First-principles data

According to DFT-HSE06, interstitial H in La2(SeO3)3 (Pnma) has a (-/+) thermodynamic transition level above the valence band edge of 3.33 eV and a (-/+) thermodynamic transition level below the conduction band edge of 1.73 eV.

According to r²SCAN with HSE06 band edges, substitutional Ge on the As site in MgAs2 (I4122, No. 98) has a (0/+) thermodynamic transition level above the valence band edge of 0.40 eV, a (0/+) thermodynamic transition level below the conduction band edge of 1.09 eV, a (-/0) thermodynamic transition level above the valence band edge of 0.62 eV and a (-/0) thermodynamic transition level below the conduction band edge of 0.86 eV.

At the DD-RSH-CAM level, a Te-on-Zn antisite defect in ordered Cd0.8Zn0.2Te (R3m, No. 160) shows a (+/2+) thermodynamic transition level above the valence band edge of 0.24 eV, a (+/2+) thermodynamic transition level below the conduction band edge of 1.74 eV, a (0/+) thermodynamic transition level above the valence band edge of 0.52 eV, a (0/+) thermodynamic transition level below the conduction band edge of 1.47 eV, a (-/0) thermodynamic transition level above the valence band edge of 1.59 eV and a (-/0) thermodynamic transition level below the conduction band edge of 0.40 eV.

According to DFT-HSE06, substitutional Sc on the Si site adjacent to a Si-on-C antisite defect in 4H-silicon carbide has a (+/3+) thermodynamic transition level above the valence band edge of 0.90 eV, a (+/3+) thermodynamic transition level below the conduction band edge of 2.24 eV, a (0/+) thermodynamic transition level above the valence band edge of 0.91 eV, a (0/+) thermodynamic transition level below the conduction band edge of 2.23 eV, a (-/0) thermodynamic transition level above the valence band edge of 1.42 eV and a (-/0) thermodynamic transition level below the conduction band edge of 1.72 eV.

According to DFT-HSE06, Mg on Ga's site in orthorhombic LaGaO3 (Pnma) has a (-/+) thermodynamic transition level above the valence band edge of 0.55 eV and a (-/+) thermodynamic transition level below the conduction band edge of 4.86 eV.

According to r²SCAN with HSE06 band edges, substitutional Cl on the O site in ordered Ge0.75Si0.25O2 (P3221, No. 154) (site 6c at 0.19 0.55 0.92) (remark: further charges may be stable) has a (-/+) thermodynamic transition level above the valence band edge of 4.33 eV and a (-/+) thermodynamic transition level below the conduction band edge of 1.53 eV.

According to DFT-HSE06, H at an interstitial site in ordered Ba0.5Ca0.5Te2 (P4/nbm, No. 125) has a (-/+) thermodynamic transition level above the valence band edge of 0.19 eV and a (-/+) thermodynamic transition level below the conduction band edge of 0.66 eV.

At the r²SCAN+rVV10 with HSE06 band edges level, Li on Mg's site in BaMg5Bi4 (P-3m1) (site 1b at 0 0 0.5) shows a (-/0) thermodynamic transition level above the valence band edge of 0.01 eV and a (-/0) thermodynamic transition level below the conduction band edge of 0.58 eV.

According to DFT-r2SCAN, substitutional Be on the Ga site adjacent to substitutional Cl on the O site in β-gallium oxide has a (+/2+) thermodynamic transition level above the valence band edge of -0.88 eV and a (0/+) thermodynamic transition level above the valence band edge of -0.07 eV.

At the r²SCAN with HSE06 band edges level, a Pr vacancy in Pr4Ga2O9 (P21/c, No. 14) (site 4e at 0.17 0.62 0.57) (remark: further charges may be stable; 4f levels left out) shows a (3-/-) thermodynamic transition level above the valence band edge of 1.78 eV and a (3-/-) thermodynamic transition level below the conduction band edge of 3.37 eV.

According to r²SCAN with HSE06 band edges, N on O's site in Mg3(BO3)2 (Pnnm) (site 4g at 0.25 0.68 0) has a (-/0) thermodynamic transition level above the valence band edge of 2.95 eV and a (-/0) thermodynamic transition level below the conduction band edge of 4.32 eV.

At the DFT-HSE06 level, substitutional S on the O site in alpha-Bi2O2(SeO3) (site 8d at 0.42 0.15 0.17) shows a (2-/0) thermodynamic transition level above the valence band edge of 2.89 eV and a (2-/0) thermodynamic transition level below the conduction band edge of 1.17 eV.

At the DD-RSH-CAM level, H at an interstitial site in RbAgSe4 (P212121, No. 19) (remark: further charges may be stable) shows a (-/+) thermodynamic transition level above the valence band edge of 1.07 eV and a (-/+) thermodynamic transition level below the conduction band edge of 1.23 eV.

At the r²SCAN with HSE06 band edges level, substitutional C on the Ga site in zinc blende gallium arsenide shows a (0/+) thermodynamic transition level above the valence band edge of 0.86 eV, a (0/+) thermodynamic transition level below the conduction band edge of 0.49 eV, a (-/0) thermodynamic transition level above the valence band edge of 1.20 eV and a (-/0) thermodynamic transition level below the conduction band edge of 0.16 eV. As measured, GaAs (F-43m) has a defect level below the conduction band of 0.0059 eV (for C, donor), a defect level below the conduction band of 5.9 meV (for C, donor, on Ga site) and a defect level above the valence band of 0.027 eV (for C, acceptor). As measured, GaAs (cubic, F-43m) has a defect level above the valence band of 26 meV (for C, 298 K, acceptor).

According to DFT-HSE06, Be on B's site in CsNa8B21O36 (I-4) (site 2c at 0 0.5 0.25) (remark: further charges may be stable) has a (-/0) thermodynamic transition level above the valence band edge of 0.95 eV and a (-/0) thermodynamic transition level below the conduction band edge of 5.61 eV.

At the PBE0 level, substitutional Al on the Hf site adjacent to substitutional Y on the Hf site in polar orthorhombic hafnium oxide (Pca21, No. 29) shows a (2-/0) thermodynamic transition level above the valence band edge of 1.86 eV.

According to DFT-HSE06, a H vacancy in lithium hexahydridoplatinate(IV) (Li2PtH6) (Fm-3m, No. 225) has a (0/+) thermodynamic transition level above the valence band edge of 2.62 eV, a (0/+) thermodynamic transition level below the conduction band edge of 1.27 eV, a (-/0) thermodynamic transition level above the valence band edge of 3.00 eV and a (-/0) thermodynamic transition level below the conduction band edge of 0.89 eV.

At the r²SCAN+rVV10 with HSE06 band edges level, a Se vacancy in HgZn2Se3 (Cc, No. 9) (site 4a at 0.14 0.09 0.4) shows a (0/2+) thermodynamic transition level above the valence band edge of 0.53 eV and a (0/2+) thermodynamic transition level below the conduction band edge of 0.91 eV.

According to DFT-HSE06, substitutional N on the O site in La2MoO6 (I41/acd, No. 142) (site 32g at 0.17 0.08 0.84) has a (2+/3+) thermodynamic transition level above the valence band edge of 0.66 eV, a (2+/3+) thermodynamic transition level below the conduction band edge of 3.34 eV, a (+/2+) thermodynamic transition level above the valence band edge of 0.85 eV, a (+/2+) thermodynamic transition level below the conduction band edge of 3.16 eV, a (-/+) thermodynamic transition level above the valence band edge of 1.73 eV and a (-/+) thermodynamic transition level below the conduction band edge of 2.27 eV.

According to DFT-HSE06, substitutional Mg on the Na site in K4Na2Si6O15 (C2/c, No. 15) (remark: further charges may be stable) has a (0/+) thermodynamic transition level above the valence band edge of 5.78 eV and a (0/+) thermodynamic transition level below the conduction band edge of 0.21 eV.

According to r²SCAN with HSE06 band edges, substitutional Dy on the Hf site in ordered Hf0.5Ti0.5O2 (P2/c, No. 13) (remark: 4f levels left out) has a (-/0) thermodynamic transition level above the valence band edge of 0.62 eV and a (-/0) thermodynamic transition level below the conduction band edge of 4.21 eV.

At the DFT-r2SCAN level, substitutional Li on the Ga site adjacent to substitutional P on the N site in wurtzite gallium nitride (remark: Li_Ga–P_N(+2) can rearrange into a lower defect; Li_Ga–P_N can rearrange into a lower defect) shows a (-/2+) thermodynamic transition level above the valence band edge of 0.67 eV.

According to DFT-HSE06, Sc on Zr's site next to Sc on Zr's site in monoclinic ZrO2 (P21/c) has a (2-/0) thermodynamic transition level above the valence band edge of 1.27 eV and a (2-/0) thermodynamic transition level below the conduction band edge of 3.94 eV.

According to r²SCAN with HSE06 band edges, substitutional Cl on the O site in Hf3SiO8 (I-42m, No. 121) (site 8i at 0.2 0.2 0.42) (remark: further charges may be stable) has a (0/+) thermodynamic transition level above the valence band edge of 5.51 eV and a (0/+) thermodynamic transition level below the conduction band edge of 0.81 eV.

At the DFT-r2SCAN level, a Si vacancy in beta-silicon nitride (remark: v_Si can rearrange into a lower defect) shows a (-/0) thermodynamic transition level above the valence band edge of 0.64 eV, a (2-/-) thermodynamic transition level above the valence band edge of 1.14 eV and a (3-/2-) thermodynamic transition level above the valence band edge of 2.12 eV.

According to DFT-HSE06, Ba on Sn's site in BaAg2SnSe4 (I222) (remark: further charges may be stable) has a (-/0) thermodynamic transition level above the valence band edge of 0.03 eV, a (-/0) thermodynamic transition level below the conduction band edge of 0.83 eV, a (2-/-) thermodynamic transition level above the valence band edge of 0.13 eV and a (2-/-) thermodynamic transition level below the conduction band edge of 0.74 eV.

At the r²SCAN+rVV10 with HSE06 band edges level, Zr on Sb's site in rhombohedral SbI3 (R-3) shows a (0/+) thermodynamic transition level above the valence band edge of 1.77 eV, a (0/+) thermodynamic transition level below the conduction band edge of 0.84 eV, a (-/0) thermodynamic transition level above the valence band edge of 1.82 eV, a (-/0) thermodynamic transition level below the conduction band edge of 0.79 eV, a (2-/-) thermodynamic transition level above the valence band edge of 2.01 eV and a (2-/-) thermodynamic transition level below the conduction band edge of 0.60 eV.

At the DFT-HSE06 level, F on O's site in Mg2Te2O7 (Cm) (site 4b at 0.39 0.19 0.68) shows a (-/+) thermodynamic transition level above the valence band edge of 2.35 eV and a (-/+) thermodynamic transition level below the conduction band edge of 2.14 eV.

At the r²SCAN with HSE06 band edges level, a Ge vacancy in lithium calcium germanate (Li2CaGeO4) (I-42m, No. 121) (remark: further charges may be stable) shows a (2+/3+) thermodynamic transition level above the valence band edge of 0.22 eV, a (2+/3+) thermodynamic transition level below the conduction band edge of 5.95 eV, a (+/2+) thermodynamic transition level above the valence band edge of 1.59 eV, a (+/2+) thermodynamic transition level below the conduction band edge of 4.59 eV, a (0/+) thermodynamic transition level above the valence band edge of 2.36 eV and a (0/+) thermodynamic transition level below the conduction band edge of 3.81 eV.

At the r²SCAN+rVV10 with HSE06 band edges level, an I vacancy in lead bromide iodide (PbIBr) (Pnma, No. 62) (remark: further charges may be stable) shows a (0/+) thermodynamic transition level above the valence band edge of 2.40 eV, a (0/+) thermodynamic transition level below the conduction band edge of 0.86 eV, a (-/0) thermodynamic transition level above the valence band edge of 2.52 eV and a (-/0) thermodynamic transition level below the conduction band edge of 0.74 eV.

At the DFT-HSE06 level, S on O's site in HfAs8O18 (C2/c) (site 8f at 0.2 0.44 0.56) shows a (3+/4+) thermodynamic transition level above the valence band edge of 0.75 eV, a (3+/4+) thermodynamic transition level below the conduction band edge of 4.40 eV, a (2+/3+) thermodynamic transition level above the valence band edge of 0.90 eV, a (2+/3+) thermodynamic transition level below the conduction band edge of 4.25 eV, a (0/2+) thermodynamic transition level above the valence band edge of 1.14 eV and a (0/2+) thermodynamic transition level below the conduction band edge of 4.01 eV.

According to r²SCAN with HSE06 band edges, H at an interstitial site in Sr4Ta2O9 (P63/m, No. 176) has a (-/+) thermodynamic transition level above the valence band edge of 3.79 eV and a (-/+) thermodynamic transition level below the conduction band edge of 2.10 eV.